Calculated properties

CaAu2Sn3 (space group C2/m)
functional: r²SCAN
stiffness coefficient c11: 101 GPa
stiffness coefficient c12: 48.3 GPa
stiffness coefficient c13: 39.7 GPa
stiffness coefficient c22: 89.1 GPa
stiffness coefficient c23: 53.3 GPa
stiffness coefficient c33: 78.2 GPa

amorphous ZrO₂–HfO₂ (53 mol% ZrO₂, 47 mol% HfO₂)
functional: r2SCAN+rVV10
remark: a learned potential made the glass
electronic dielectric constant: 4.59
static relative permittivity: 22.6

Rb₂GeOSe₂ (space group C2/m, No. 12)
functional: r2SCAN+rVV10
hull distance: 34 meV atom⁻¹
atomisation energy per atom: 3.67 eV/atom
mass density: 3.87 g/cm^3

Ga₃BNP₃ (space group Cm, No. 8)
functional: r²SCAN
bulk modulus K: 121 GPa

Ag₂CdO₄ (space group I4₁/amd, No. 141)
functional: r2SCAN+U
mass density: 6.47 g/cm^3
energy above the convex hull of competing phases: 117 meV atom⁻¹

NaLi₂AsS₄ (space group Pmn2₁, No. 31)
functional: r²SCAN
dNN(As–S): 2.17 Å
dNN(Li–S): 2.42 Å
dNN(Na–S): 2.84 Å

NbMo₂Al₉ (space group Fmmm, No. 69)
functional: GGA-PBEsol
atomic volume: 15.1 A^3/atom

HfSnS3 (space group Pnma), Nb on Hf's site, in the growth that favours it most
functional: r2SCAN+rVV10 with HSE06 band edges
defect formation energy at mid-gap: 0.96 eV